Simulation summary

At the SOGGA11 level, TlSeO2F (P21/m) (remark: doubtful) shows an electron band mass of 1.06 m0. At the r²SCAN+U level, CaNi2O3(O2) (Pmmn) shows an electron band mass of 1.30 m0. At the r²SCAN+rVV10 level, K7O2IBr2 (I4/mmm) shows an electron band mass of 0.45 m0. At the r²SCAN+rVV10 level, C4H10I3NZr (P-1) shows an electron band mass of 7.00 m0. According to r2SCAN, CsHgAsO4 (P-1) has an electron band mass of 0.60 m0. According to r²SCAN+rVV10, C2H4N2O4 (P-1) has an electron band mass of 14.00 m0. According to r2SCAN, YPdScSe3 (yttrium palladium scandium selenide) (Cmcm) has an electron band mass of 0.66 m0. According to r2SCAN, Sc3NTe3 (P2_1/c) has an electron band mass of 1.30 m0. According to r2SCAN, Cu8GeS6 (Pmn21) has an electron band mass of 0.31 m0. At the r2SCAN level, Ba2SiS4 (P2_1/m) shows an electron band mass of 0.94 m0. At the LDA level, ZnB2O4 (C2/c) shows an electron band mass of 0.58 m0. At the r²SCAN+rVV10 level, Sr2CeHfAs4 (strontium cerium hafnium arsenide) (P2/m) shows an electron band mass of 0.56 m0. According to r²SCAN+rVV10, NaCaScCl6 (sodium calcium scandium chloride) (P-31c) has an electron band mass of 11.00 m0. At the vdW-DF-cx level, Li2ZnBr3Cl (Cm) shows an electron band mass of 0.38 m0. At the MS0 level, Ba4GaTaO8 (barium gallium tantalum oxide) (Cmmm) shows an electron band mass of 1.07 m0. According to r²SCAN+rVV10, C16H18ClNO (P-1) has an electron band mass of 28.00 m0. At the WC level, CsNCO (R3m) shows an electron band mass of 0.52 m0. According to r²SCAN+U, SrLaNiTaO6 (F-43m) has an electron band mass of 39.00 m0. According to LDA (VWN), ordered In0.5Ga0.5S0.5Se0.5 (R3m) has an electron band mass of 0.13 m0. According to BLYP, GeZr2O6 (Cm) has an electron band mass of 0.73 m0. According to LDA, ordered Ga0.25Al0.75Sb (P-4m2) has an electron band mass of 0.14 m0. At the r²SCAN+U level, KNi2(SeO4)2(OH)·H2O (Cm) shows an electron band mass of 0.61 m0. At the r²SCAN+rVV10 level, MgSe (P42/mnm) shows an electron band mass of 0.23 m0. According to r2SCAN, Ca6PuO8 (calcium plutonium oxide) (Fm-3m) has an electron band mass of 2.90 m0. At the r²SCAN+U level, Mg8Mn3O11 (R-3m) shows an electron band mass of 0.46 m0. At the MGGAC level, Be2Hg3Se2Te3 (R3m) shows an electron band mass of 0.13 m0. At the HSE06 level, Sr3TaVO8 (strontium tantalum vanadium oxide) (R3m) (remark: doubtful) shows an electron band mass of 4.24 m0. At the HSE06 with spin–orbit coupling level, Sb4SiTe7 (P-3m1) shows an electron band mass of 0.11 m0. At the HISS level, C6H4S4 (P2_1/c) (under 1.5 GPa) shows an electron band mass of 1.13 m0. According to HSE06 without spin-orbit coupling, over all directions, ordered InSe0.75S0.25 (R3m) (carriers: electrons) has an electron band mass of 0.15 m0. At the r2SCAN level, Ca5V3O13 (calcium vanadium oxide) (P6_3/m) shows an electron band mass of 13.00 m0. At the r²SCAN+D4 level, Al2SSe2 (I4_1md) shows an electron band mass of 0.41 m0.